Formula, Space group, Method, Result
ordered Sc0.5Ga0.5N, "R-3m, no. 166", PET-OMAD-S (machine-learned potential), unit cell volume (hexagonal axes) 246.9 Å³; number of atoms in the cell 24
CsAu2F7 (cesium gold fluoride), "Cmce, no. 64", r2SCAN, unit cell volume 708.0 Å³; number of formula units Z 4
barium hydride, "Pnma, no. 62", SevenNet-l3i5+D3(BJ) (machine-learned potential), unit cell volume 216.9 Å³; number of atoms in the cell 12; volume per atom 18.07 Å³
In2Al3As4Sb, Cm, LC-ωPBE, unit cell volume 499.6 Å³; number of formula units Z 2; volume per atom 24.98 Å³
Fe4Pd5, I4/mmm, r2SCAN, unit cell volume (Z = 2) 250.5 Å³
HfNb2Si2C5, P3m1, r2SCAN+D3(BJ)-ATM, unit cell volume (Z = 1) 128.7 Å³
AgCd2GaSe4 (silver cadmium gallium selenide), "I-42m, no. 121", r2SCAN+rVV10, unit cell volume (16 atoms) 422.6 Å³
MgHgCu8P4 (magnesium mercury copper phosphide), "C2/m, no. 12", PBEsol, unit cell volume 400.6 Å³; number of atoms in the cell 28; volume per atom 14.31 Å³
BeZnGa4SnGeP8, "Pmn21, no. 31", r2SCAN, unit cell volume 642.9 Å³; number of atoms in the cell 32
cadmium gallium selenide, "P-42m, no. 111", PBEsol+D3(BJ), unit cell volume (Z = 1) 170.2 Å³; volume per atom 24.31 Å³
Mg2SnSiN4, "I-4, no. 82", PBEsol, unit cell volume 195.3 Å³; number of formula units Z 2
La2CCl2, "P-3m1, no. 164", LDA+U, unit cell volume 123.0 Å³; number of formula units Z 1
YNaSn2S4, P2/m, PET-MAD-S 1.6 (machine-learned potential), unit cell volume 188.8 Å³; number of formula units Z 1
Lu6Ir7Ga16, Fm-3m, r2SCAN, unit cell volume 1949 Å³; number of atoms in the cell 116
Cd2V2O7, C2/m, PBEsol, unit cell volume (Z = 2) 306.8 Å³
intermetallic La3Pd4Zn4, "Immm, no. 71", PBE, unit cell volume (Z = 2) 460.5 Å³; volume per atom 20.93 Å³